Ra3Ga2Se6 in C2/c was studied in r2SCAN+rVV10, where its magnetic moment per formula unit equals 0.00 μB.
Within r²SCAN, Ti3CrAl2 in Cmmm is found to have a magnetic moment per formula unit of 0.00 μB.
Within r²SCAN, Lu3Ru9Si2B4 in P6/mmm is found to have a magnetic moment per formula unit of 0.00 μB.
(NH4)2PbBiTe2F3 in R3m was studied in optB86b-vdW, where its magnetic moment per formula unit equals 0.00 μB.
Ca5Ir3O12 in P-62m was studied in PBE, where its magnetic moment per formula unit equals 0.00 μB.
PdNiBr6 in R-3 was studied in LDA+U (remark: not the ground state), where its magnetic moment per formula unit equals 2.04 μB.
Within r²SCAN, NaBa3SrSiS4 in I-4 is found to have a magnetic moment per formula unit of 0.00 μB.
Within r²SCAN, Dy2NiCu2Ge5 in P4mm (remark: 4f moments left out) is found to have a magnetic moment per formula unit of 0.00 μB.
Tl3MnCl5 in I4/mcm was studied in LDA (remark: other calculations of this phase find no net moment), where its magnetic moment per formula unit equals 5.00 μB.
Within r2SCANh, Li5BiO5 in C2/m is found to have a magnetic moment per formula unit of 0.00 μB.
Within r2SCAN+U+rVV10, PbCu2O4 in I41/a is found to have a magnetic moment per formula unit of 0.00 μB.
Within r²SCAN, MgVSi2O6 in C2/c is found to have a magnetic moment per formula unit of 0.00 μB.
Within PBEsol, NbMn2S6 in C2/m is found to have a magnetic moment per formula unit of 5.18 μB.
ZnCrMnO4 in C2/c was studied in PBE+U, where its magnetic moment per formula unit equals 0.00 μB.
Ta3Te2 in I4/mmm was studied in r2SCAN+rVV10, where its magnetic moment per formula unit equals 0.00 μB.
Within HSE06, IrPS in P213 is found to have a magnetic moment per formula unit of 0.00 μB.
Within r2SCAN+rVV10, BiCdS2Br in C2/m is found to have a magnetic moment per formula unit of 0.00 μB.
Within r²SCAN, Cs2AuBi in P21/m is found to have a magnetic moment per formula unit of 0.00 μB.
Within r²SCAN, ScFeGe in P-62m is found to have a magnetic moment per formula unit of 0.00 μB.
Within r2SCAN+rVV10, CaGd2CBr3 in I4122 is found to have a magnetic moment per formula unit of 0.00 μB.
CuCrVO4 in Imma was studied in PBE+U, where its magnetic moment per formula unit equals 0.00 μB.
ZrTa2 in P-3m1 was studied in r2SCAN+D4, where its magnetic moment per formula unit equals 0.00 μB.
Sc2SiSe4 in Fd-3m was studied in r2SCAN+rVV10, where its magnetic moment per formula unit equals 0.00 μB.
chalcopyrite BeSiN2 was studied in r2SCAN+rVV10, where its magnetic moment per formula unit equals 0.00 μB.